Calculated properties

Compound	Space group	Method	Result
Y5BiTe5	C2/m	r²SCAN+rVV10	distance between the nearest yttrium and tellurium atoms 3.02 Å; distance between the nearest yttrium and bismuth atoms 3.08 Å
TlAgHg2Cl6	C2/c	r²SCAN+rVV10	distance between the nearest mercury and chlorine atoms 2.35 Å; distance between the nearest silver and chlorine atoms 2.61 Å; distance between the nearest thallium and chlorine atoms 3.22 Å
Y3ScSi2	Immm	r2SCAN	distance between the nearest scandium and silicon atoms 2.95 Å; distance between the nearest yttrium and silicon atoms 2.98 Å
Cu8Ga2Al	C2/m	r2SCAN	distance between the nearest copper and gallium atoms 2.50 Å; distance between the nearest copper and aluminum atoms 2.55 Å; nearest-neighbour spacing d(Cu–Cu) 2.55 Å